Calculated properties

Compound, Symmetry, System, Theory, Remark, Result
Sr4Ta2O9, "P6_3/m, #176", "Ti atom occupying a Ta lattice site, under the most favorable growth conditions for the defect", r2SCAN with HSE06 band edges, -, formation energy with Fermi level in mid gap -0.03 eV
Y2Pd3ZnGa4, "P-4m2, #115", -, DFT-r2SCAN, -, volume 18.3 Å³ per atom
DyTl, "Pm-3m, #221", -, DFT-r2SCAN, -, unscreened plasma energy of free electrons 4.41 eV; lowest plasmon 4.68 eV; width of clear window above plasmon 0.00 eV; plasmonic quality −ε1/ε2 at 633 nm 0.22; sunlight absorbed by an opaque piece 37 %; daylight through a 10 nm film 18 %
Nb3AsS3, "P6_3/m, #176", -, DFT-r2SCAN, -, mean interband ε2 from 800 to 2500 nm 18
In2Sn2S5, "C2/m, #12", -, r2SCAN+rVV10, -, volume 27.7 Å³ per atom
YRh4ZnGa2, "P4/mmm, #123", -, DFT-r2SCAN, -, plasma frequency 3.60 eV; rms Fermi velocity 6.15 ×10⁵ m/s; resistivity times mean free path 26.2 ×10⁻¹⁶ Ω m²; lowest plasma frequency 3.52 eV; highest plasma frequency 3.65 eV; resistivity times mean free path along best axis 25.7 ×10⁻¹⁶ Ω m²
Ba2AgSi3, "Fddd, #70", conduction electrons, r2SCAN+SOC, "The undoped crystal's own electrons and holes change the coefficient by 10 μV/K or more up to 10¹⁹ per cm³ at 300 K, up to 10²⁰ at 600 K and up to 10²⁰ at 900 K, and the second set's often at heavier doping and lower temperature too. Those values hang on the gap, and on giving electrons and holes the same relaxation time. r2SCAN usually makes a gap too narrow", Seebeck coefficient at 600 K (doping 1e+18 per cm³) -54 μV/K; Seebeck coefficient at 600 K (doping 1e+19 per cm³) -65 μV/K; Seebeck coefficient at 600 K (doping 1e+20 per cm³) -146 μV/K; Seebeck coefficient at 600 K (doping 1e+21 per cm³) -101 μV/K
Pr2Ti2O7 (praseodymium titanate), "P2_1, #4", -, DFT-r2SCAN, -, bulk modulus 155 GPa